DFT results

Within r²SCAN, cubic AgAuZnAl (F-43m, no. 216) is found to have a calculated band gap of 0.00 eV.